Calculated properties

With GFN1-xTB (tight binding), we obtain for MoSSe in P-6m2 (remark: doubtful: it relaxed to a cell whose proportions differ from the given one's by over 8%) a unit-cell volume of 113.9 Å³ and a number of formula units Z of 2.